First-principles data

r2SCAN+rVV10 predicts that In₂BiP (I-42d) has a unit cell volume (16 atoms) of 496.2 Å³. r2SCANh gives chalcopyrite copper indium telluride a unit cell volume of 483.2 Å³, a number of atoms in the cell of 16 and a volume per atom of 30.20 Å³. PET-OMat-S (machine-learned potential) gives Ni (nickel) (Im-3m) a unit cell volume of 21.66 Å³, a number of atoms in the cell of 2 and a volume per atom of 10.83 Å³. r²SCAN gives CsRb₅Au₂Br₄ (C2/m) a unit cell volume (24 atoms) of 1030 Å³. r2SCAN+D3(BJ)-ATM gives Mg₂GaVP₄ (I-4) a unit cell volume of 348.5 Å³ and a number of formula units Z of 2. SCAN gives L12 Pt3Ag (Pm-3m) a unit cell volume (4 atoms) of 60.68 Å³. r²SCAN predicts that half-Heusler HfPtGe has a unit cell volume (12 atoms) of 231.2 Å³ and a volume per atom of 19.27 Å³. r2SCAN+U gives Co₃(AsO₄)₂ (cobalt(II) arsenate) (Amm2) a unit cell volume (Z = 2) of 302.6 Å³ and a volume per atom of 11.64 Å³. r²SCAN gives Nb₆CoPt (Pm-3) a unit cell volume of 134.5 Å³, a number of atoms in the cell of 8 and a volume per atom of 16.82 Å³. GGA-PBEsol predicts that Ba₄AuGa (P4/mmm) has a unit cell volume of 240.7 Å³ and a number of formula units Z of 1. PBE+D3(BJ) predicts that CuSnO2 (P4mm) has a unit cell volume of 60.21 Å³ and a number of formula units Z of 1. r²SCAN predicts that Ca₃Y₃P₃Te₂S (Cm) has a unit cell volume (Z = 2) of 626.7 Å³. PET-OMAD-S (machine-learned potential) gives hexagonal Laves phase TaCr₂ a unit cell volume of 161.3 Å³, a number of atoms in the cell of 12 and a volume per atom of 13.44 Å³. BEEF-vdW predicts that kosmochlor (NaCrSi₂O₆) has a unit cell volume (40 atoms) of 435.6 Å³. PET-OMat-S (machine-learned potential) predicts that BaSrMo₂O₆ (P4/mmm) has a unit cell volume of 137.9 Å³, a number of formula units Z of 1 and a volume per atom of 13.79 Å³. MACE-MPA-0 (machine-learned potential) gives In₃GaAs₃Bi (Amm2) a unit cell volume (Z = 2) of 494.5 Å³. rigid-ion Morse (force field) predicts that ZrGeSi₂O₈ (P1) has a unit cell volume (Z = 2) of 372.4 Å³. GGA-PBEsol predicts that BaCa₄Se₅ (C2/m) has a unit cell volume of 544.2 Å³ and a number of formula units Z of 2. rev-vdW-DF2 gives CdI2-type nickel dioxide (remark: doubtful: it relaxed to a cell whose proportions differ from the given one's by over 8%) a unit cell volume of 29.52 Å³ and a number of formula units Z of 1. SevenNet-0 (machine-learned potential) gives Mn₂FePt₄Ni₄ (Immm) (remark: doubtful: it relaxed to a cell whose proportions differ from the given one's by over 8%) a unit cell volume (Z = 2) of 291.8 Å³. r²SCAN gives La2Pd2I (C2/m) a unit cell volume of 295.7 Å³ and a number of formula units Z of 2. r2SCAN+U gives Ag₂VF₆ (P-1) a unit cell volume of 123.9 Å³, a number of atoms in the cell of 9 and a volume per atom of 13.77 Å³. r²SCAN gives Y₃FeC₄ (Immm) a unit cell volume (16 atoms) of 220.8 Å³ and a volume per atom of 13.80 Å³. GGA-PBEsol gives BaDy₂NiO₅ (Immm) a unit cell volume (Z = 2) of 237.7 Å³.